Calculated properties

formula, symmetry, system, functional, remark, result
Y2Au3Ga5, P-4m2, -, DFT-r2SCAN, -, states at the Fermi level 0.34 per eV per atom
Cu2ZnAlTe4, I-42m, -, r2SCAN+rVV10, -, volume 26.6 Å³ per atom
Sc-Pt-In compound Sc₃Pt₂In₃, "P-62m, No. 189", -, DFT-r2SCAN, -, interband ε2 (3 eV) 13; interband ε2 (5 eV) 8.7
Ba2Zn6Sn3, P-62m, 119Sn Mössbauer spectrum, DFT-r2SCAN, -, isomer shift against CaSnO3 or SnO2 (Sn) 1.84 mm/s; quadrupole splitting (Sn) 0.48 mm/s; field gradient Vzz (Sn) -5.52 ×10²¹ V/m²; field gradient's asymmetry (Sn) 0.51
Co3Ni2Cu2, R3m, at 3 GPa, DFT-PBEsol, -, magnetic moment 0.83 μB per atom
Sc-Pd-Zn-In compound Sc₂Pd₄ZnIn, "R-3m, No. 166", "biaxial ε_∥ = -0.75%, (11-20) plane", PET-OMAD-S (machine-learned potential), -, "energy relative to the unstrained cell 1.153 meV/atom; mean in-plane stress, positive in tension -1.546 GPa"
Zr2PtGa3, Fmmm, -, DFT-r2SCAN, -, resistivity times mean free path along worst axis 33.6 ×10⁻¹⁶ Ω m²; spin polarisation of current -3 %
niobium vanadium silicide (Nb₂V₂Si₃), "C2/m, No. 12", -, DFT-r2SCAN, -, volume 14.5 Å³ per atom
BiSnMoO6, P42nm, -, r2SCAN+U, -, hole mass (in the ab plane) 3.3 m_e; hole mass (along c) 0.72 m_e
C, Fd-3m, As on C's site next to Si on C's site, DFT-r2SCAN, -, "lowest energy found relative to the nearest pair (charge +1, 2.52 Å apart) -2.02 eV; lowest energy found relative to the nearest pair (charge +1, 2.95 Å apart) -2.13 eV; lowest energy found relative to the nearest pair (charge +1, 3.56 Å apart) -1.96 eV"
Ta-Cr compound Ta₃Cr₂, "I4/mmm, No. 139", -, BEEF-vdW, -, density of states within about 0.2 eV of the Fermi level 1.224 states/eV per atom
sodium ruthenium hydride (Na₃RuH₇), "P4₂/mnm, No. 136", holes, HSE06+SOC, "The holes are so heavy that they may hop rather than move in bands, which the calculation assumes", Seebeck coefficient at 600 K (doping 1e+18 per cm³) 893 μV/K; Seebeck coefficient at 600 K (doping 1e+19 per cm³) 695 μV/K; Seebeck coefficient at 600 K (doping 1e+20 per cm³) 496 μV/K; Seebeck coefficient at 600 K (doping 1e+21 per cm³) 296 μV/K
Ca2CrVO6, P21/c, -, r2SCAN+U, -, bulk over shear modulus 1.78; longitudinal sound speed 8.76 km/s; transverse sound speed 4.96 km/s; mean sound speed 5.52 km/s; Debye temperature 747 K; minimum lattice thermal conductivity 2.2 W/(m K)
CsHSi₂O₅, "Pnma, No. 62", -, DFT-r2SCAN, -, theoretical band gap 5.53 eV
Ca-Au-Li compound CaAuLi, "Imm2, No. 44", at a pressure of 4.5 GPa, DFT-r2SCAN, -, lowest optical phonon at the zone centre (negative if imaginary) 57.15 cm⁻¹
sodium nickel neptunium oxide (Na₂NiNpO₆), "I4/mmm, No. 139", -, r2SCAN+U, -, energy above hull 124 meV/atom; density 5.97 g/cm³; formation energy with spin-orbit coupling -2.101 eV/atom
Au-Zr-Ga compound Au₂ZrGa, "Fm-3m, No. 225", -, DFT-r2SCAN, -, interband ε2 (0.5 eV) 12; interband ε2 (0.75 eV) 12; interband ε2 (1 eV) 22; interband ε2 (1.25 eV) 46; interband ε2 (1.5 eV) 48; interband ε2 (2 eV) 20
scandium tin telluride (Sc₂SnTe), "I4₁/amd, No. 141", -, r2SCAN+rVV10, -, field gradient Vzz (Te) 2.40 ×10²¹ V/m²; field gradient's asymmetry (Te) 0.00
CaMn₃O(PO₄)₃, "P2₁/m, No. 11", evaluated at temperature T = 300 K, r2SCAN+U, -, lattice thermal conductivity 2.0 W/(m K); isotopically pure lattice thermal conductivity 2.0 W/(m K); lattice thermal conductivity in 100 nm grains 1.8 W/(m K); lattice thermal diffusivity 0.85 mm²/s; isochoric heat capacity 2.39 MJ/(m³ K); heat capacity weighted anharmonic linewidth percent of frequency 3.8
C₈H₈N₂O₂, "P-1, No. 2", -, r2SCAN+rVV10, -, electron density of states mass 3.3 m_e; effective density of conduction states at 300 K 1.5e+20 per cm³; distance to the next conduction band 0.16 eV; hole mass 4.5 m_e; hole density of states mass 7.1 m_e; effective density of valence states at 300 K 4.7e+20 per cm³
Nb-Ir compound NbIr, "P4/mmm, No. 123", "ε = -1.5% along [100], all other strain components zero", DFT (LDA), -, lowest optical phonon at the zone centre (negative if imaginary) 156.8 cm⁻¹
Co-Pt compound CoPt₅, "C2/m, No. 12", -, DFT-r2SCAN, -, density 19.4 g/cm³
InGaZnO4, P2/m, "Al on Ga's site next to N on O's site, an ordered alloy", DFT-HSE06, Al_Ga–N_O(+4) has rearranged away from the named sites; Al_Ga–N_O(+4) may not be converged, transition level above valence band (+4/+2) 1.07 eV; transition level below conduction band (+4/+2) 1.91 eV
Ag₂Al₂Se₃S, "C2, No. 5", "selenium-site nitrogen (N_Se), direct coordinates 0.25 0.73 0.72, Wyckoff symbol 4c", DD-RSH-CAM, further charges may be stable, transition level above valence band (0/-1) 0.69 eV; transition level below conduction band (0/-1) 2.43 eV
Cr-Rh-Pt compound CrRhPt, "I4mm, No. 107", -, DFT-r2SCAN, -, nearest neighbours (Cr–Rh) 2.61 Å; nearest neighbours (Cr–Pt) 2.68 Å
holmium tungsten boride (Ho₃WB₇), "Cmcm, No. 63", -, DFT-r2SCAN, -, mean Bader charge (Ho) 1.55 e; mean Bader charge (W) 0.87 e; mean Bader charge (B) -0.79 e
V-phase Sc₂AlSi₂, -, -, DFT-r2SCAN, -, interband ε2 (0.5 eV) 32; interband ε2 (0.75 eV) 29; interband ε2 (1 eV) 25; interband ε2 (1.25 eV) 25; interband ε2 (1.5 eV) 21; interband ε2 (2 eV) 22
calcium niobium oxide (Ca₃NbO₅), "P-1, No. 2", -, DFT-r2SCAN, -, largest atomic moment 0.38 μB; magnetisation 0.00 T; lead of parallel spins over the best other order -52 meV per magnetic atom
aluminum chromium selenide (AlCrSe₃), "Cmc2₁, No. 36", -, r2SCAN+rVV10, -, layer net moment 3 μB per formula unit; layer thickness between outermost nuclei 7.11 Å; layer spacing in the crystal 9.68 Å; shortest contact between layers 3.88 Å
magnesium gallium bismuth oxide (Mg₂GaBiO₆), "R3, No. 146", "biaxial ε_∥ = -1.5%, (10-10) plane", DFT-r2SCAN, -, lowest optical phonon at the zone centre (negative if imaginary) 183.8 cm⁻¹; mean electronic relative permittivity 4.533; long-wavelength refractive index (mean over directions) 2.129
cesium strontium uranium selenide (Cs₃Sr₂USe₆), "C2/m, No. 12", -, r2SCAN+rVV10, -, largest spin moment within a sphere 1.35 μB
Ca₃AsBr₃, "Pm-3m, No. 221", holes, HSE06+SOC, -, "highest power factor over relaxation time (with a coefficient of at least 100 microvolt per K, 600 K) 15 ×10¹⁰ W/(m K² s)"